Simulation summary

## Ca₃PbN (Pm-3m), (100) face
RPBE results
remark: on the Ca2N side of (100), next to Ca, N and Pb
energy of N2's fragments side by side in RPBE: 0.15 eV